DFT results

monoclinic CsMgTiI6 in C2 by hybrid DFT (HSE06) -> sizes of the largest moments within atomic spheres (Ti) 0.93 μB
Ba2NiTaO6 in Fm-3m by hybrid DFT (HSE06) -> sizes of the largest moments within atomic spheres (Ni) 1.38 μB, sizes of the largest moments within atomic spheres (O) 0.10 μB
Ag2MnF6 in P42/mnm by hybrid DFT (HSE06) -> sizes of the largest moments within atomic spheres (Mn) 2.61 μB
6R-TaSe2 by hybrid DFT (HSE06) -> sizes of the largest moments within atomic spheres (Ta) 0.41 μB
orthorhombic MnRh2IrO8 in Cmmm by hybrid DFT (HSE06) -> sizes of the largest moments within atomic spheres (Mn) 2.67 μB, sizes of the largest moments within atomic spheres (Ir) 0.64 μB, sizes of the largest moments within atomic spheres (Rh) 0.37 μB, sizes of the largest moments within atomic spheres (O) 0.22 μB
tetragonal Ra2YCr3O8 in P4/mmm by hybrid DFT (HSE06) -> sizes of the largest moments within atomic spheres (Cr) 2.37 μB